First-principles data

B2 PtAl [Pm-3m]; r2SCAN+rVV10; volume of the unit cell: 28.67 Å³; number of atoms in the cell: 2; volume per atom: 14.33 Å³
rhombohedral Cd4HgSe5 [R3m]; Stillinger-Weber (force field); unit-cell volume (hexagonal axes): 833.2 Å³; number of formula units Z: 3